Simulation summary

We ran DFT-PBE on ordered In0.25Ga0.25Al0.5P (space group #6) and found that its cell volume is 177.1 Å³ and its number of atoms in the cell is 8.
When hafnium zirconium vanadium nitride (Hf2ZrVN4) (space group #47) is calculated with DFT-PBEsol, the cell volume (Z = 1) is 87.22 Å³.
When LaPd2As2 (space group I4/mmm) is calculated with SevenNet-0 (machine-learned potential), the cell volume is 199.7 Å³ and the number of formula units Z is 2.
When PbSi5N8 (space group #166) is calculated with GFN1-xTB (tight binding), the cell volume (hexagonal axes) is 409.6 Å³ and the number of atoms in the cell is 42.
When L1₂-ordered Pt3Ag is calculated with PW91, the cell volume (Z = 1) is 64.15 Å³.
We ran PBEsol+D3(BJ) on In4PAs3 (space group Amm2) and found that its cell volume is 427.1 Å³, its number of formula units Z is 2 and its volume per atom is 26.70 Å³.
When Mg3AsCl3 (space group #221) is calculated with DFT-PBEsol, the cell volume (7 atoms) is 145.7 Å³.
When intermetallic NiAgSn8 (space group #21) is calculated with DFT-PBEsol, the cell volume (20 atoms) is 471.5 Å³ and the volume per atom is 23.57 Å³.
We ran DFT (r2SCAN) on ordered Mg0.2Hg0.8S0.2Te0.8 (space group #119) and found that its cell volume (20 atoms) is 662.2 Å³.
When zinc iron selenide (Zn3FeSe4) (space group #8) is calculated with DFT (r2SCAN), the cell volume (16 atoms) is 363.7 Å³.
We ran DFT (r2SCAN) on strontium scandium antimonide (SrScSb) (space group #129) and found that its cell volume is 180.8 Å³ and its number of atoms in the cell is 6.
When Ba2SeIBr (space group P21/m) is calculated with DFT-PBE, the cell volume (Z = 2) is 468.7 Å³.
When BaPO3 (space group #14) is calculated with DFT-PBEsol, the cell volume (20 atoms) is 346.7 Å³.
When intermetallic HfRhAuZn (space group #119) is calculated with DFT (r2SCAN), the cell volume is 128.3 Å³, the number of formula units Z is 2 and the volume per atom is 16.04 Å³.
We ran DFT (r2SCAN) on VMn2Tl (space group Fm-3m) (remark: doubtful) and found that its cell volume is 267.2 Å³, its number of formula units Z is 4 and its volume per atom is 16.70 Å³.
When lithium aluminum gallium oxide (Li3Al2GaO6) (space group #12) is calculated with DFT-PBEsol, the cell volume (Z = 2) is 199.8 Å³.
We ran DFT (r2SCAN) on intermetallic MgGa2 (space group #65) and found that its cell volume (Z = 4) is 216.6 Å³.
We ran DFT (r2SCAN) on Hf3ZrN4 (space group P63/mmc) and found that its cell volume is 187.7 Å³ and its number of atoms in the cell is 16.
We ran DFT (r2SCAN) on aluminum titanium tantalum oxide (AlTiTaO6) (space group #7) and found that its cell volume is 185.6 Å³ and its number of formula units Z is 2.
When strontium calcium indium nitride (SrCaInN) (space group #63) is calculated with DFT-PBEsol, the cell volume is 377.2 Å³ and the number of atoms in the cell is 16.
We ran r2SCAN+U on 2H-AgAlO2 and found that its cell volume (8 atoms) is 88.08 Å³.
We ran DFT (r2SCAN) on lanthanum ruthenium iridium boride (LaRuIrB2) (space group #119) and found that its cell volume is 158.1 Å³ and its number of formula units Z is 2.
When W3Mn3B4 (space group Amm2) is calculated with DFT-PBEsol, the cell volume is 199.7 Å³ and the number of formula units Z is 2.
When lithium phosphide (Li7P5) (space group #215) is calculated with LAK, the cell volume is 192.6 Å³ and the number of atoms in the cell is 12.
We ran r2SCAN+U+rVV10 on Ca7MnTaW7O32 (space group #1) and found that its cell volume (48 atoms) is 601.0 Å³ and its volume per atom is 12.52 Å³.
We ran r2SCAN+U on strontium vanadium oxide (SrV3O9) (space group #20) and found that its cell volume (52 atoms) is 883.0 Å³.
We ran DFT (LDA) on GaB2N2As (space group Cm) and found that its cell volume (Z = 2) is 117.7 Å³.
We ran SevenNet-0+D3(BJ) (machine-learned potential) on ordered Cd0.6Hg0.4Se (space group #44) and found that its cell volume is 582.4 Å³, its number of atoms in the cell is 20 and its volume per atom is 29.12 Å³.
We ran r2SCAN+U on ZnSc11W12O48 (space group P1) and found that its cell volume is 839.5 Å³ and its number of atoms in the cell is 72.
We ran r2SCAN+U on CoF2 (space group P42/mnm) and found that its cell volume (6 atoms) is 70.14 Å³ and its volume per atom is 11.69 Å³.
We ran rVV10 on V2MoSeTe5 (space group #8) and found that its cell volume (18 atoms) is 456.6 Å³ and its volume per atom is 25.37 Å³.
We ran PET-MAD-S 1.6 (machine-learned potential) on scandium tungsten fluoride (ScWF6) (space group #225) and found that its cell volume (Z = 4) is 530.8 Å³.